DFT results

We ran DFT-r2SCAN on Lu4B6O15 (R3, no. 146) and found that its electronic permittivity is 2.66, its lowest optical vibration at Γ is 58 cm⁻¹ and its highest vibration at Γ, with the longitudinal shift is 1415 cm⁻¹.
We ran DFT-r2SCAN on LiNbO3-type zinc tin trioxide (R3c, no. 161) and found that its electronic permittivity is 4.33, its ionic permittivity is 11.5, its refractive index is 2.08, its birefringence is 0.035, its reflectance below the gap is 0.123 and its electronic polarisability is 7.05 Å³ per formula unit.
When Sc6WO12 (R-3, no. 148) is calculated with DFT-r2SCAN, the electronic permittivity is 4.82, the ionic permittivity is 25.3, the refractive index is 2.19, the birefringence is 0.051, the reflectance below the gap is 0.140 and the electronic polarisability is 28.8 Å³ per formula unit.
We ran DFT-r2SCAN on La2Be2O5 (BEL) (C2/c, no. 15) and found that its electronic permittivity is 4.22, its ionic permittivity is 32.6, its refractive index is 2.06, its birefringence is 0.079, its reflectance below the gap is 0.119 and its electronic polarisability is 12.7 Å³ per formula unit.
When W2Sb2O9 (Pbcn, no. 60) is calculated with r2SCANh, the electronic permittivity is 5.05, the lowest optical vibration at Γ is -30 cm⁻¹ and the highest vibration at Γ, with the longitudinal shift is 1050 cm⁻¹.